First-principles data

| compound | symmetry | functional | unit cell volume [Å³] | number of formula units Z |
|---|---|---|---|---|
| Pt5Al3 | Pbam | r2SCAN | 232.5 | 2 |